Computed values

- Zr-Nb-Pd compound Zr3NbPd2 (#123): r2SCAN net magnetization 0.07 μB/atom
- SrMgFe(PO4)2 (#2): r2SCAN+U net magnetization 0.00 μB/atom
- CeTiGe (cerium titanium germanide) (#139): r2SCAN net magnetization 1.01 μB/atom
- Ba-Ca-Mg-Pt compound BaCa2MgPt (#123): r2SCAN net magnetization 0.15 μB/atom
- Tl(OH)3 (#148): r2SCAN+rVV10 net magnetization 0.00 μB/atom
- Mn-Ru-Pt-Ni compound MnRu2PtNi4 (#123): LDA net magnetization 0.18 μB/atom
- BaIrGeO6 (#149), +2% biaxial strain in the (0001) plane, other dimensions held: N12 net magnetization 0.29 μB/atom
- WMo2Mn5B2 (tungsten molybdenum manganese boride) (#127): r2SCAN net magnetization 0.07 μB/atom
- InCrCl6 (C2): r2SCAN+U+rVV10 net magnetization 0.00 μB/atom
- L10 MnAl, -1% uniaxial strain along [100]: HSE06 net magnetization 1.83 μB/atom
- Fe2Pd3Ni3 (Pm), -1.5% biaxial strain in the (001) plane: AM05 net magnetization 1.03 μB/atom
- CaCu5-type LaNi5 (P6/mmm): PBEsol net magnetization 0.21 μB/atom
- Re-Ni compound ReNi7 (#225): HSE06 (remark: doubtful: the cells may be in different spin or electronic states, so their differences needn't come from the stated change) net magnetization 0.89 μB/atom
- CoPt8 (I4/mmm): HISS net magnetization 0.70 μB/atom
- ZrTa2Al2C2 (zirconium tantalum aluminum carbide) (#166): r2SCAN net magnetization 0.00 μB/atom
- KLiMoCl6 (potassium lithium molybdenum chloride) (#9): r2SCAN+U+rVV10 net magnetization 0.22 μB/atom
- ThIr3B2 (thorium iridium boride) (#191): r2SCAN net magnetization 0.00 μB/atom
- LiTl4F5 (lithium thallium fluoride) (#2): r2SCAN+rVV10 net magnetization 0.00 μB/atom
- Heusler Ni2MnSn (#225): r2SCAN net magnetization 1.11 μB/atom [experimental value: saturation moment per atom = 0.995 μB (L2_1 Heusler)]
- Ir-Co compound IrCo2 (#187): HSE06 (remark: not the ground state; doubtful: the run may have ended in a false, metastable or unconverged electronic or spin state) net magnetization 1.55 μB/atom
- ScIn3Al8Sb12 (scandium indium aluminum antimonide) (#1): HSEsol net magnetization 0.00 μB/atom
- Ba6AgAs (P-31c): r2SCAN net magnetization 0.01 μB/atom
- VTaO4 (vanadium tantalum oxide) (#109): WC net magnetization 0.33 μB/atom
- Ca2AlWO6 (calcium aluminum tungsten oxide) (#14): r2SCAN+U net magnetization 0.10 μB/atom